[r²SCAN+rVV10] SnMgCu2Te4 (#121): calculated volume deformation potential of the minimum direct band gap = -2.18 eV, incompressibility K = 49.9 GPa
[r²SCAN] ZnBaTeO5 (#15): calculated volume deformation potential of the minimum direct band gap = -6.41 eV, incompressibility K = 81.2 GPa